Calculated properties

10H-zinc sulphide was studied in PBEsol, where its conventional cell volume (Z = 10) equals 384.8 Å³.
Within r2SCAN, triclinic MnSc₇W₁₂O₄₈ (space group P1, triclinic) is found to have a unit cell volume of 1229 Å³, a number of formula units Z of 1 and a volume per atom of 18.08 Å³.
monoclinic TaGeAs (space group C2/m, monoclinic) was studied in r2SCAN, where its cell volume (Z = 4) equals 219.7 Å³ and its volume per atom equals 18.31 Å³.
marcasite-type chromium diantimonide was studied in BLYP, where its volume of the unit cell (6 atoms) equals 149.6 Å³ and its volume per atom equals 24.94 Å³.
Ge3SiO8 (space group I-42m) was studied in r2SCAN, where its unit-cell volume equals 275.8 Å³, its number of formula units Z equals 2 and its volume per atom equals 11.49 Å³.
Within r2SCAN, hexagonal MgAuGa (space group P6̄2m, hexagonal) is found to have a unit-cell volume (9 atoms) of 156.8 Å³ and a volume per atom of 17.42 Å³.
monoclinic CoSb2 (space group P21/c) was studied in PET-MAD-S 1.6 (machine-learned potential), where its conventional cell volume equals 241.4 Å³ and its number of formula units Z equals 4.
cubic cesium zinc trifluoride (CsZnF₃) (space group Pm3̄m, cubic) was studied in r2SCAN, where its unit-cell volume (5 atoms) equals 75.00 Å³.
hexagonal boron monoselenide (BSe) (space group P6₃mc, hexagonal) was studied in r2SCAN+rVV10, where its cell volume (8 atoms) equals 130.5 Å³ and its volume per atom equals 16.31 Å³.
Within PET-OMat-S (machine-learned potential), In2AlGaS4 (space group C2) is found to have a cell volume V of 421.2 Å³ and a number of atoms in the cell of 16.
orthorhombic Sr₂Zn₃ (space group Cmce, orthorhombic) was studied in r2SCAN, where its volume of the unit cell (Z = 4) equals 516.8 Å³.
trigonal Mn₂RuC₆As₆ (space group P3̄1m, trigonal) was studied in HSE06, where its conventional cell volume equals 340.1 Å³ and its number of formula units Z equals 1.
trigonal In₅AlP₅Sb (space group P3m1, trigonal) was studied in GFN1-xTB (tight binding), where its cell volume equals 318.4 Å³ and its number of formula units Z equals 1.
trigonal In₂GaSb₃ (space group P3m1, trigonal) was studied in LDA, where its volume of the unit cell equals 190.4 Å³, its number of atoms in the cell equals 6 and its volume per atom equals 31.74 Å³.
monoclinic strontium orthogermanate (Sr₂GeO₄) (space group P2₁/m, monoclinic) was studied in WC, where its unit cell volume equals 215.9 Å³, its number of formula units Z equals 2 and its volume per atom equals 15.42 Å³.
rhombohedral Hf₂GaZn₃ (space group R3̄m, rhombohedral) was studied in WC, where its conventional cell volume (hexagonal axes, Z = 3) equals 287.5 Å³.
ZrWMo2N4 (space group P-3m1) was studied in PBEsol, where its cell volume V equals 82.70 Å³, its number of atoms in the cell equals 8 and its volume per atom equals 10.34 Å³.
SrCuAs (space group P4/nmm) was studied in SevenNet-0 (machine-learned potential), where its conventional cell volume equals 132.9 Å³ and its number of formula units Z equals 2.
hexagonal Pd₃InSn₂ (space group P6̄m2, hexagonal) was studied in PET-OMAD-S (machine-learned potential), where its volume of the conventional unit cell equals 119.7 Å³, its number of atoms in the cell equals 6 and its volume per atom equals 19.94 Å³.
Within HSE06, orthorhombic Ta₂NbAsP₂ (space group Amm2, orthorhombic) is found to have a cell volume V (Z = 2) of 194.1 Å³.
rhombohedral NaLiTa₂O₆ (space group R3, rhombohedral) was studied in PBE, where its volume of the conventional unit cell (hexagonal axes) equals 374.1 Å³ and its number of formula units Z equals 3.
trigonal Gd₂MgO₄ (space group P3̄m1, trigonal) was studied in r2SCAN, where its volume of the unit cell equals 940.8 Å³ and its number of atoms in the cell equals 70.
trigonal Cd₂AsBr (space group P3m1, trigonal) was studied in MACE-MPA-0+D3(BJ) (machine-learned potential), where its unit cell volume equals 124.8 Å³, its number of formula units Z equals 1 and its volume per atom equals 31.21 Å³.
CuF2 (space group Pbca) was studied in r2SCAN+rVV10, where its volume of the unit cell (Z = 4) equals 128.3 Å³ and its volume per atom equals 10.69 Å³.